Computed values

## monoclinic Cu₃MnP₄O₁₆ (Pm, No. 6)
r²SCAN+U results
field gradient Vzz (Mn): 1.29 ×10²¹ V/m²
field gradient's asymmetry (Mn): 0.33
quadrupole coupling size (Mn): 10.3 MHz
highest NQR line (Mn): 3.02 MHz